DFT results

Formula  Space group  Functional  Result
Mg3Ag2P2S  #123  PET-OMAD-S (machine-learned potential)  volume of the conventional unit cell (8 atoms) 140.6 Å³
CsLu7S11  #64  PBE0  volume of the conventional unit cell (Z = 8) 3893 Å³
Li  Im-3m  r²SCAN  volume of the conventional unit cell (2 atoms) 42.21 Å³
Cu2BiSbS2Cl4  #38  r²SCAN  volume of the conventional unit cell (20 atoms) 438.8 Å³